1. lithium niobium oxide Li<sub>6</sub>Nb<sub>2</sub>O<sub>7</sub> (space group P-1, triclinic), (1-20) surface, Li-terminated, with Li<sub>4</sub>Nb<sub>2</sub>O<sub>7</sub> beneath: r²SCAN work function 1.88 eV
2. titanium iridium germanide Ti<sub>2</sub>IrGe<sub>2</sub> (space group P4/mnc, tetragonal), (100) surface, slab thickness = 12.8 Å: HSE06 work function 3.94 eV
3. TiMo2B2 (space group P4/mbm), (201) surface: r²SCAN work function 4.40 eV
4. MnFeCoNi intermetallic (space group P3m1, trigonal), (11-20) surface, slab thickness = 4.9 Å: HSE06 (remark: doubtful) work function 3.90 eV